crystal; symmetry; functional; result
CaZn4Sn3; P4/mmm; r²SCAN; "mean net atomic charge of Ca from Bader analysis 1.45 e; mean net atomic charge of Zn from Bader analysis 0.00 e; mean net atomic charge of Sn from Bader analysis -0.49 e"
Cs3Na2I5; Immm; r2SCAN+rVV10; "effective mass of electrons along the crystallographic a axis 0.32 m0; me*[001] 0.35 m0; effective electron mass in the b direction 0.36 m0"